Simulation summary

Task: estimate the r2SCAN result for SrLa2SnO6 (R-3, rhombohedral) ([11-20] axis strained uniaxially by -4.5%).
Answer: V/N 15.4 Å3/atom